[r²SCAN+rVV10] amorphous As₇Ge₇S₂₃Te₆₃ (remark: a learned potential made the glass; the alloy has partly unmixed; this method failed its lab check; its conductivities tend to be low): diffuson thermal conductivity (Allen-Feldman) at 300 K = 0.140 W/m-K, α(300 K) = 0.118 mm²/s
[r²SCAN+rVV10] amorphous La₀.₉Zr₀.₁OxNy (N/(N+O) = 0.39) (remark: a learned potential made the glass; this method failed its lab check; its conductivities tend to be low): diffuson thermal conductivity (Allen-Feldman) at 300 K = 0.681 W/m-K, α(300 K) = 0.355 mm²/s
[r²SCAN+rVV10] amorphous C–H (75 at.% C and 25 at.% H, density 1.807 g/cm³) (remark: a learned potential made the glass; this method failed its lab check; its conductivities tend to be low): diffuson thermal conductivity (Allen-Feldman) at 300 K = 1.15 W/m-K, α(300 K) = 0.715 mm²/s
[r²SCAN+rVV10] amorphous Si67H33 at 1.836 g/cm³ (remark: a learned potential made the glass; the alloy has partly unmixed; this method failed its lab check; its conductivities tend to be low): diffuson thermal conductivity (Allen-Feldman) at 300 K = 0.468 W/m-K, α(300 K) = 0.296 mm²/s
[r²SCAN+rVV10] amorphous Ge₂₆Se₂₄Te₅₀ (remark: a learned potential made the glass; this method failed its lab check; its conductivities tend to be low): diffuson thermal conductivity (Allen-Feldman) at 300 K = 0.125 W/m-K, α(300 K) = 0.106 mm²/s
[r²SCAN+rVV10] amorphous Si80Al20 oxide (remark: a learned potential made the glass; this method failed its lab check; its conductivities tend to be low): diffuson thermal conductivity (Allen-Feldman) at 300 K = 0.950 W/m-K, α(300 K) = 0.553 mm²/s
[r²SCAN+rVV10] amorphous Al₂O₃-P₂O₅-B₂O₃ (27 mol% P₂O₅ and 21 mol% B₂O₃, balance Al₂O₃) (remark: a learned potential made the glass; this method failed its lab check; its conductivities tend to be low): diffuson thermal conductivity (Allen-Feldman) at 300 K = 0.827 W/m-K, α(300 K) = 0.429 mm²/s
[r²SCAN+rVV10] amorphous Al76Hf24 oxide (remark: a learned potential made the glass; this method failed its lab check; its conductivities tend to be low): diffuson thermal conductivity (Allen-Feldman) at 300 K = 1.08 W/m-K, α(300 K) = 0.437 mm²/s
[r²SCAN+rVV10] amorphous SiO₂-B₂O₃-P₂O₅ (23.1 mol% B₂O₃ and 12.9 mol% P₂O₅, balance SiO₂) (remark: a learned potential made the glass; this method failed its lab check; its conductivities tend to be low): diffuson thermal conductivity (Allen-Feldman) at 300 K = 0.732 W/m-K, α(300 K) = 0.441 mm²/s
[r²SCAN+rVV10] amorphous La49Ti23Zr16Sc12 oxide (remark: a learned potential made the glass; this method failed its lab check; its conductivities tend to be low): diffuson thermal conductivity (Allen-Feldman) at 300 K = 0.822 W/m-K, α(300 K) = 0.355 mm²/s